DFT results

Fe5Co3 in C2/m by DFT-r2SCAN => average Bader volume of Fe 11.3 Å3, average Bader volume of Co 11.8 Å3
köttigite (Zn3(AsO4)2·8H2O) by r2SCAN+rVV10 => Vzz(As) 3.55 ×10²¹ V/m², EFG asymmetry (As) 0.86, As quadrupolar coupling constant CQ (absolute value) 26.7 MHz, highest ν_NQR(As) 14.9 MHz
molybdenum dioxide, (110)-oriented film, ~10 Å thick, outermost O replaced by S by DFT-PBEsol => mean nearest-neighbour (NN) spacing 1.998 Å, distance between the outermost atomic planes 11.10 Å, nearest-neighbour separation between a substitutional atom and the host film 2.398 Å
amorphous HfSiO4, Ge atom occupying a Si site (Ge_Si) by DFT-HSE06 (remark: this method missed its lab check; a learned potential made the glass; often inside a band) => SD of vertical charge transition level from E_VBM across defect sites (q: -1 → -2) 0.57 eV
ErSb2O4Cl in P4/mmm by DFT-r2SCAN => first-neighbor distance r(Sb–O) 2.15 Å, first-neighbor distance r(Er–O) 2.33 Å, first-neighbor distance r(Sb–Cl) 3.30 Å
Ni3Pd3Pt2 in Immm by DFT-r2SCAN => average Bader charge of Ni 0.35 e, average Bader charge of Pd -0.16 e, average Bader charge of Pt -0.28 e
zircon-type calcium chromate, (310) face, spin polarization neglected by DFT-r2SCAN => surface energy per unit area 0.47 J m⁻²
Ga2SnTe in I-42d by DFT-HSE06 => Δn at 193 nm (HSE06 bands) 0.155, index of refraction at λ = 193 nm (HSE06) 1.11
MnNi2Ir in I-4m2 by DFT-r2SCAN => largest sphere-integrated spin magnetic moment 3.39 Bohr magnetons
NaAtO3 in Pnma by DFT-r2SCAN => convex hull distance ΔE_hull 0.0 meV atom⁻¹, calculated density 6.60 g/cm^3, formation energy with SOC -0.823 eV atom⁻¹
Ag16Mg8InGa7F56 in C2/m by DFT-r2SCAN => magnetization M 0.00 Bohr magnetons per atom
Y2AgSi3 in Imm2 by DFT-r2SCAN => interband ε2 at 3 eV 15, interband ε2 at 5 eV 8.8